{"compound": "Al3GaO8Pb2", "space_group": "P1, no. 1", "method": "LDA", "unit-cell volume [Å³]": 193.8, "number of formula units Z": 1, "volume per atom [Å³]": 13.84}
{"compound": "As2CoRuSr", "space_group": "I-4m2, no. 119", "method": "r²SCAN", "volume of the unit cell [Å³]": 190.8, "number of atoms in the cell": 10, "volume per atom [Å³]": 19.08}
{"compound": "Li5Mo6O12", "space_group": "P-1", "method": "r2SCAN+U", "unit cell volume (Z = 1) [Å³]": 247.0, "volume per atom [Å³]": 10.74}
{"compound": "As16Be8Ge7W", "space_group": "I-4, no. 82", "method": "r²SCAN", "cell volume [Å³]": 1275, "number of formula units Z": 2, "volume per atom [Å³]": 19.92}
{"compound": "AgInSe6Sn2", "space_group": "C2/c, no. 15", "method": "r2SCAN+rVV10", "unit cell volume (40 atoms) [Å³]": 1144}
{"compound": "CsRb3F4", "space_group": "Pm-3m", "method": "r²SCAN", "volume of the conventional unit cell [Å³]": 189.9, "number of atoms in the cell": 8}
{"compound": "Sc2Se3", "space_group": "Pnma", "method": "GGA-PBEsol", "unit cell volume (20 atoms) [Å³]": 407.1}
{"compound": "Ag3Br4Cl", "space_group": "Cm, no. 8", "method": "GGA-PBEsol", "volume of the conventional unit cell [Å³]": 416.0, "number of atoms in the cell": 16}
{"compound": "LiO2", "space_group": "P21/c, no. 14", "method": "HSE", "unit-cell volume [Å³]": 119.4, "number of atoms in the cell": 12}
{"compound": "AuRhSn2", "space_group": "P-3m1, no. 164", "method": "r²SCAN", "unit cell volume [Å³]": 82.60, "number of atoms in the cell": 4}
{"compound": "CaO11Sb2Ta2", "space_group": "Cm, no. 8", "method": "r²SCAN", "conventional cell volume (Z = 2) [Å³]": 479.2}
{"compound": "CdMgP4Pb2", "space_group": "I-4, no. 82", "method": "LDA", "cell volume V (16 atoms) [Å³]": 408.3}
{"compound": "Au4GaAl7", "space_group": "R3m", "method": "MACE-MPA-0 (machine-learned potential)", "cell volume V (hexagonal axes) [Å³]": 672.0, "number of formula units Z": 3}
{"compound": "Nb3Sb", "space_group": "Pm-3n, no. 223", "method": "GGA-PBEsol", "volume of the unit cell [Å³]": 143.4, "number of formula units Z": 2}
{"compound": "FLaS", "space_group": "P63/mmc, no. 194", "method": "GGA-PBEsol", "unit-cell volume (6 atoms) [Å³]": 113.6}
{"compound": "K2BeCl4", "space_group": "P21/m", "method": "r2SCAN+rVV10", "unit cell volume (14 atoms) [Å³]": 351.1, "volume per atom [Å³]": 25.08}